DFT results

Crystal, Symmetry, Theory, Remark, Magnetic moment [μB/formula unit]
MnZn3, Pm-3m, WC, not the ground state, 2.30
ZnSnN2, Pmc21, HSE06, -, 0.00